Calculated properties

compound & space group & theory & result & measured \\
\hline
monoclinic Nb3MgO8 & Cm, No. 8 & r²SCAN & energy above hull 56 meV/atom; cohesive energy 6.53 eV/atom; density 4.48 g/cm³ & - \\
monoclinic Li4Cu3MnP4O16 & Pm, No. 6 & r2SCAN+U & energy above hull 12 meV/atom; density 3.80 g/cm³ & - \\
TiVO4 & Cmmm & r2SCAN+U & energy above hull 25 meV/atom; density 4.45 g/cm³ & - \\
Th2SbON & I-4m2 & r²SCAN & energy above hull 8 meV/atom; cohesive energy 6.87 eV/atom; density 9.65 g/cm³; formation energy with spin-orbit coupling -2.463 eV/atom & Th2SbON ((Na0.25Bi0.75)2O2Cl type, I4/mmm): density 9.76 g/cm³ (oxygen saturated, X-ray density) \\